First-principles data

| crystal | symmetry | method | theoretical E_g^dir − E_g (TASK) [eV] |
|---|---|---|---|
| Ba3Si2As4 | No. 15 | TASK | 0.26 |
| LiCu2SbS4 | I-4 | TASK | 0.14 |
| Ge4CO6 | No. 216 | TASK | 0.00 |
| β-HfMo2O8 | - | TASK | 0.07 |
| zincospiroffite (Zn2Te3O8) | - | TASK | 0.04 |